DFT results

DFT (r2SCAN) predicts that AlAgCaF₆ (space group P3̄1c) has an Al–F nearest-neighbor distance of 1.82 angstrom, a Ca–F nearest-neighbor distance of 2.29 angstrom and an Ag–F nearest-neighbor distance of 2.41 angstrom.
r2SCAN+rVV10 predicts that hcp Kr (space group P6₃/mmc) has a distance between nearest krypton atoms of 3.94 angstrom.
r2SCAN+rVV10 predicts that C₁₂H₂₄Br₂CaN₆O₇ (space group C2) has a H–Br nearest-neighbor distance of 2.24 angstrom and a Ca–O nearest-neighbor distance of 2.32 angstrom.
r2SCAN+rVV10 gives Cd2Zn2Te3Se (space group C2) a Zn–Se nearest-neighbor distance of 2.46 angstrom, a Zn–Te nearest-neighbor distance of 2.63 angstrom and a Cd–Se nearest-neighbor distance of 2.67 angstrom.
DFT (r2SCAN) gives ScZrN2 (space group P4/mmm) a Sc–N nearest-neighbor distance of 2.27 angstrom and a Zr–N nearest-neighbor distance of 2.27 angstrom.
DFT (r2SCAN) gives Al₂MnTi₃ (space group Cmmm) a Ti–Mn nearest-neighbor distance of 2.59 angstrom and a Ti–Al nearest-neighbor distance of 2.66 angstrom.
r2SCAN+rVV10 gives C₁₈H₂₆N₆O₁₀ (space group P1̄) a H–O nearest-neighbor distance of 0.98 angstrom, a H–N nearest-neighbor distance of 1.04 angstrom, a C–H nearest-neighbor distance of 1.07 angstrom, a C–O nearest-neighbor distance of 1.24 angstrom, a distance between nearest nitrogen atoms of 1.32 angstrom and a C–N nearest-neighbor distance of 1.35 angstrom.
DFT (r2SCAN) gives Pd7CuSb2 (space group I4/mmm) a Pd–Sb nearest-neighbor distance of 2.63 angstrom, a Pd–Cu nearest-neighbor distance of 2.73 angstrom and a distance between nearest palladium atoms of 2.73 angstrom.
DFT (r2SCAN) gives FeZr₅ (space group C2/m) a Zr–Fe nearest-neighbor distance of 2.64 angstrom and a distance between nearest zirconium atoms of 3.09 angstrom.
DFT (r2SCAN) predicts that CuPd₆Ni₅ (space group Immm) has a Ni–Pd nearest-neighbor distance of 2.58 angstrom and a Pd–Cu nearest-neighbor distance of 2.61 angstrom.
DFT (r2SCAN) predicts that Sn₂AuBa (space group Cmcm) has an Au–Sn nearest-neighbor distance of 2.74 angstrom and a Ba–Sn nearest-neighbor distance of 3.69 angstrom.
r2SCAN+rVV10 predicts that Pu₂Tl₃LiS₆ (space group C2/m) has a Pu–S nearest-neighbor distance of 2.68 angstrom, a Li–S nearest-neighbor distance of 2.72 angstrom and a Tl–S nearest-neighbor distance of 3.15 angstrom.
DFT (r2SCAN) predicts that CsNp2F8 (space group C2/m) has a Np–F nearest-neighbor distance of 2.33 angstrom and a Cs–F nearest-neighbor distance of 3.00 angstrom.
DFT (r2SCAN) gives MnPrSi (space group P4/nmm) a Mn–Si nearest-neighbor distance of 2.57 angstrom and a Pr–Si nearest-neighbor distance of 3.11 angstrom.
DFT (r2SCAN) predicts that CrBi₄S₇ (space group C2/m) has a Cr–S nearest-neighbor distance of 2.41 angstrom and a Bi–S nearest-neighbor distance of 2.62 angstrom.
DFT (r2SCAN) gives SnCuIrZr (space group F4̄3m) an Ir–Sn nearest-neighbor distance of 2.80 angstrom, a Zr–Cu nearest-neighbor distance of 2.80 angstrom and a Zr–Ir nearest-neighbor distance of 2.80 angstrom.
DFT (r2SCAN) predicts that Cr₂C (space group Pbcn) has a Cr–C nearest-neighbor distance of 1.99 angstrom.
r2SCAN+rVV10 gives NpBe₂I₈ (space group C2/m) a Be–I nearest-neighbor distance of 2.31 angstrom and a Np–I nearest-neighbor distance of 2.99 angstrom.
r2SCAN+rVV10 gives VLi₂KS₄ (space group Ama2) a V–S nearest-neighbor distance of 2.12 angstrom, a Li–S nearest-neighbor distance of 2.37 angstrom and a K–S nearest-neighbor distance of 3.42 angstrom.
r2SCAN+rVV10 predicts that TaOI₂ (space group C2/m) has a Ta–O nearest-neighbor distance of 1.93 angstrom and a Ta–I nearest-neighbor distance of 2.77 angstrom.
DFT (r2SCAN) predicts that Ga₆Zn₂Ba (space group P4/mmm) has a distance between nearest zinc atoms of 2.49 angstrom, a Zn–Ga nearest-neighbor distance of 2.67 angstrom, a distance between nearest gallium atoms of 2.78 angstrom and a Ba–Ga nearest-neighbor distance of 3.48 angstrom.
DFT (r2SCAN) predicts that AlGa₄Zn (space group C2/c) has a Zn–Ga nearest-neighbor distance of 2.67 angstrom, a distance between nearest gallium atoms of 2.68 angstrom and a Ga–Al nearest-neighbor distance of 2.71 angstrom.
r2SCAN+rVV10 gives Cs3NdSm2Te6 (space group C2/m) a Sm–Te nearest-neighbor distance of 3.16 angstrom, a Nd–Te nearest-neighbor distance of 3.19 angstrom and a Cs–Te nearest-neighbor distance of 3.77 angstrom.
r2SCAN+rVV10 gives C₈H₁₈BBr₂NO₂ (space group P1̄) a C–H nearest-neighbor distance of 1.08 angstrom, a C–O nearest-neighbor distance of 1.22 angstrom, a C–N nearest-neighbor distance of 1.49 angstrom, a B–N nearest-neighbor distance of 1.60 angstrom and a B–Br nearest-neighbor distance of 2.04 angstrom.
r2SCAN+rVV10 predicts that AuY₆Te₃S₂ (space group C2/m) has an Y–S nearest-neighbor distance of 2.82 angstrom, an Y–Au nearest-neighbor distance of 2.84 angstrom and an Y–Te nearest-neighbor distance of 3.08 angstrom.
r2SCAN+rVV10 gives Ti4SnTe8 (space group F-43m) a Ti–Te nearest-neighbor distance of 2.72 angstrom and a Sn–Te nearest-neighbor distance of 2.79 angstrom.
DFT (r2SCAN) predicts that LaNi2Si3 (space group I4/mmm) has a Ni–Si nearest-neighbor distance of 2.30 angstrom and a La–Si nearest-neighbor distance of 3.10 angstrom.
DFT (r2SCAN) gives K2Cu3Zn(PO4)3F (space group P21/m) a P–O nearest-neighbor distance of 1.52 angstrom, a Cu–O nearest-neighbor distance of 1.90 angstrom, a Cu–F nearest-neighbor distance of 1.93 angstrom, a Zn–O nearest-neighbor distance of 1.93 angstrom, a K–F nearest-neighbor distance of 2.67 angstrom and a K–O nearest-neighbor distance of 2.77 angstrom.
r2SCAN+U gives FeCuLuBaO₅ (space group P4mm) a Fe–O nearest-neighbor distance of 1.85 angstrom, a Cu–O nearest-neighbor distance of 1.92 angstrom, a Lu–O nearest-neighbor distance of 2.33 angstrom and a Ba–O nearest-neighbor distance of 2.75 angstrom.
DFT (r2SCAN) gives Pt₁₂VSc₃ (space group P4/mmm) a distance between nearest platinum atoms of 2.74 angstrom, a V–Pt nearest-neighbor distance of 2.74 angstrom and a Sc–Pt nearest-neighbor distance of 2.79 angstrom.
DFT (r2SCAN) predicts that Mg₃Sr₄ (space group P6/mmm) has a distance between nearest magnesium atoms of 3.36 angstrom and a distance between nearest strontium atoms of 3.46 angstrom.
DFT (r2SCAN) gives PdCaBa₃O₆ (space group R3̄c) a Pd–O nearest-neighbor distance of 2.06 angstrom, a Ca–O nearest-neighbor distance of 2.35 angstrom and a Ba–O nearest-neighbor distance of 2.69 angstrom.